compound & space group & method & result \\
\hline
PtNi$_{7}$ & P$\bar{6}$m2 & GGA-PBEsol & unit-cell volume (Z = 1) 88.71 Å³ \\
Hf$_{3}$Zr$_{6}$N & Cmc2$_{1}$ & r²SCAN & volume of the unit cell (40 atoms) 847.0 Å³ \\
C$_{13}$H$_{16}$Cl$_{2}$N$_{4}$O$_{4}$S & P$\bar{1}$ & r2SCAN+rVV10 & unit cell volume 803.2 Å³; number of atoms in the cell 80; volume per atom 10.04 Å³ \\
NbTiAl$_{10}$ & R$\bar{3}$ & GGA-PBEsol & unit cell volume (hexagonal axes, 36 atoms) 576.6 Å³; volume per atom 16.02 Å³ \\
KLiS & P4/nmm & r²SCAN & volume of the conventional unit cell (Z = 2) 129.2 Å³; volume per atom 21.53 Å³ \\
ScZr$_{2}$NbC$_{4}$ & P2/m & GGA-PBEsol & unit cell volume (8 atoms) 96.60 Å³ \\
RaPd$_{2}$P$_{4}$ & I4/mmm & r²SCAN & cell volume V (14 atoms) 285.5 Å³ \\
GaCrS$_{3}$ & P3c1 & r2SCAN+rVV10 & cell volume (70 atoms) 1390 Å³ \\